Simulation summary

| Crystal | Space group | Theory | Formation energy from the elements [eV atom⁻¹] |
|---|---|---|---|
| Ru<sub>4</sub>Ta<sub>3</sub>Zr | Pmmm | r²SCAN | -0.4 |